Calculated properties

orthorhombic FeNi2Pd6 (space group Fmmm)
functional: r2SCAN meta-GGA
log moment slope with log volume: 0.13
hydrostatic bulk modulus: 185 GPa

double perovskite La2NiRuO6(010) slab, 8.5 Å film
functional: r2SCAN meta-GGA
surface ionization energy: 4.5 eV

tetragonal LaCo2C2 (space group I4/mmm)
functional: r2SCAN meta-GGA
interband ε2 (3 eV): 11
interband ε2 (5 eV): 9.8

ilmenite-type magnesium metagermanate(10-11) slab (space group R-3), O-terminated, with Ge beneath, from the bulk band edges
functional: r2SCAN meta-GGA
surface electron affinity: 4.0 eV